First-principles data

Within DFT-r2SCAN, L12 Cu3Ag in Pm-3m is found to have a product of λ and the phonons' mean square energy of 46 meV² and a logarithmic mean energy of the phonons that couple in r2SCAN, with any correction for spin-orbit coupling of 15.0 meV.

ZrTiSbP in P-6m2 was studied in DFT-r2SCAN, where its unscreened plasma energy of free electrons equals 2.21 eV, its least unscreened plasma energy over polarisations equals 1.94 eV, its lowest plasmon equals 18.23 eV, its sunlight absorbed by an opaque piece equals 48 %, its daylight through a 10 nm film equals 27 % and its width of hyperbolic range equals 0.00 eV.